crystal & symmetry & method & maximum Pockels coefficient r$_{max}$ [pm/V] & largest EO figure of merit n³r [pm/V] & max. EO figure of merit n³r/ε$_{r}$ (ε$_{r}$ parallel to the field) [pm/V] \\
\hline
GaInZnTeSe$_{3}$ & P1 & r2SCAN and r2SCAN+rVV10 & 5.34 & 102 & 9.83 \\
ordered CdTe$_{0.5}$Se$_{0.25}$S$_{0.25}$ & I$\bar{4}$2m & r2SCAN and r2SCAN+rVV10 & 4.71 & 85.2 & 8.28 \\
gamma-calcium sulphate & P6$_{2}$22 & DFT-r2SCAN & 0.14 & 0.50 & 0.10 \\
SbP$_{3}$O$_{9}$ & Cc & DFT-r2SCAN & 6.23 & 28.1 & 2.87 \\